Computed values

rhombohedral Li3Cu3Ni2O8 (No. 166) (start: HSE06) was studied in spin-polarised G0W0 from HSE06 (with r²SCAN+U's spin-orbit coupling added), where its E_g (HSE06+G0W0+SOC) equals 2.20 eV and its separation between the CBM and the lowest empty d state in spin-orbit-corrected one-shot GW starting from HSE06 equals 0.00 eV.